r²SCAN gives orthorhombic zinc fluoride [#60] an energy of formation of -2.59 eV per atom. When ZnF2 (P42/mnm) is measured, the formation enthalpy is -736.4 kJ/mol (298 K).
r2SCAN+rVV10 gives rhombohedral potassium stannate trihydrate [#148] an energy of formation of -1.50 eV per atom.
r2SCAN+U predicts that monoclinic CoCuLi2O4 [#10] (non-spin-polarized) has an energy of formation of -1.45 eV per atom.
r²SCAN predicts that orthorhombic NiBaO2 [#63] has an energy of formation of -2.06 eV per atom.
r2SCAN+rVV10 predicts that cubic AlSr2SbO6 [#225] has an energy of formation of -2.87 eV per atom.
r²SCAN gives Ra2TiO4 [P21/c] an energy of formation of -3.19 eV per atom.
r²SCAN predicts that tetragonal Ni2TbGeP [#107] has an energy of formation of -0.93 eV per atom.
r²SCAN gives tolovkite (IrSbS) [P213] an energy of formation of -0.59 eV per atom.